[r2SCAN+rVV10 with HSE06 band edges] C6H5Cl2NaO4S [P21/c], carbon monovacancy (V(C)), defect on 4e at 0.42, 0.07, 0.75, at the chemical potentials of the phases the host would decompose to (remark: further charges may be stable): E_form (E_F at midgap) = 0.62 eV
[r2SCAN+rVV10 with HSE06 band edges] MgZnSe2 [Pna21], magnesium-on-zinc antisite (Mg(Zn)), growth conditions giving the lowest defect formation energy: E_form (E_F at midgap) = 0.01 eV
[r2SCAN+rVV10 with HSE06 band edges] Zn5Te4S [Imm2], lithium dopant on a zinc site (Li(Zn)), 2a position (0, 0, 0), optimal growth conditions for forming this defect: E_form (E_F at midgap) = -0.49 eV
[r2SCAN with HSE06 band edges] strontium tungstate [P4/nbm], oxygen monovacancy (V(O)), growth conditions giving the lowest defect formation energy: E_form (E_F at midgap) = 1.11 eV
[r2SCAN+rVV10 with HSE06 band edges] In3AsSe6 [P-1], arsenic-on-indium antisite (As(In)), Wyckoff 2i, x = 0.35, y = 0.64, z = 0.64, growth conditions giving the defect its lowest formation energy: E_form (E_F at midgap) = 0.17 eV
[r2SCAN with HSE06 band edges] Ba2Sn3O8 [C2/m], F on O's site, site 4i at 0.4 0 0.52, in the growth that favours it most: E_form (E_F at midgap) = -0.23 eV
[r2SCAN with HSE06 band edges] stannite CuZn2InSe4, magnesium dopant on an indium site (Mg(In)), growth conditions giving the lowest defect formation energy (remark: further charges may be stable): E_form (E_F at midgap) = 0.26 eV
[r2SCAN with HSE06 band edges] Sr4O(SeO3)Se2 [Pm], Sr vacancy, site 2c at 0.75 0.28 0.5, in the growth that favours it most (remark: further charges may be stable): E_form (E_F at midgap) = 1.02 eV
[r2SCAN with HSE06 band edges] zinc oxide [P63mc], nitrogen dopant on an oxygen site (N(O)), growth environment in which the defect forms most readily, lattice site 2b (1/3, 2/3, 0.96) (remark: further charges may be stable): E_form (E_F at midgap) = 2.35 eV
[r2SCAN with HSE06 band edges] Cu3POSe3 [Cm], F on Se's site, site 2a at 1.0 0 0.36, in the growth that favours it most: E_form (E_F at midgap) = 1.38 eV
[r2SCAN+rVV10 with HSE06 band edges] Mg4TeSe3 [R3m], nitrogen dopant on a tellurium site (N(Te)), growth conditions giving the lowest defect formation energy (remark: further charges may be stable): E_form (E_F at midgap) = 0.80 eV
[r2SCAN with HSE06 band edges] rocksalt barium oxide, oxygen monovacancy (V(O)), growth conditions giving the lowest defect formation energy (remark: further charges may be stable): E_form (E_F at midgap) = -1.52 eV
[r2SCAN with HSE06 band edges] coesite (silica), sulfur dopant on an oxygen site (S(O)), Wyckoff position 8f (0.21, 0.46, 0.98), at the chemical potential limit most favorable to the defect (remark: further charges may be stable): E_form (E_F at midgap) = 1.22 eV
[r2SCAN with HSE06 band edges] Ba3As2P4O16 [C2/c], tin dopant on an arsenic site (Sn(As)), growth conditions giving the lowest defect formation energy (remark: further charges may be stable): E_form (E_F at midgap) = 1.23 eV
[r2SCAN+rVV10 with HSE06 band edges] BiSbTe3 [R3m], bismuth-on-antimony antisite (Bi(Sb)), growth conditions giving the lowest defect formation energy: E_form (E_F at midgap) = -0.02 eV
[r2SCAN with HSE06 band edges] SrAl2GeO6 [C2/c], magnesium dopant on an aluminum site (Mg(Al)), growth conditions giving the lowest defect formation energy: E_form (E_F at midgap) = 1.19 eV
[r2SCAN with HSE06 band edges] Ruddlesden-Popper Ba2ZrO4 [I4/mmm], Zr on Ba's site, in the growth that favours it most (remark: further charges may be stable): E_form (E_F at midgap) = -0.26 eV
[r2SCAN with HSE06 band edges] high-temperature barium metasilicate, oxygen self-interstitial (O(i)), growth conditions giving the lowest defect formation energy: E_form (E_F at midgap) = 2.00 eV
[r2SCAN with HSE06 band edges] wurtzite zinc selenide [P63mc], zinc self-interstitial (Zn(i)), growth conditions giving the lowest defect formation energy (remark: further charges may be stable): E_form (E_F at midgap) = 2.08 eV
[r2SCAN with HSE06 band edges] luzonite Ga3AlAs4, magnesium dopant on an aluminum site (Mg(Al)), growth conditions giving the lowest defect formation energy: E_form (E_F at midgap) = 0.37 eV
[r2SCAN+rVV10 with HSE06 band edges] defect chalcopyrite zinc aluminum telluride, vanadium dopant on a zinc site, growth conditions giving the lowest defect formation energy (remark: further charges may be stable): E_form (E_F at midgap) = 0.96 eV
[r2SCAN with HSE06 band edges] Ag2B2SeS3 [C2], sulfur monovacancy (V(S)), 4c site at fractional coordinates (0.26, 0.22, 0.35), growth optimized for forming this defect: E_form (E_F at midgap) = 1.58 eV
[r2SCAN+rVV10 with HSE06 band edges] rhombohedral germanium telluride, chromium dopant on a germanium site (Cr(Ge)), growth conditions giving the lowest defect formation energy: E_form (E_F at midgap) = 1.06 eV
[r2SCAN with HSE06 band edges] magnesium metasilicate ilmenite, oxygen self-interstitial (O(i)), growth conditions giving the lowest defect formation energy (remark: further charges may be stable): E_form (E_F at midgap) = 4.23 eV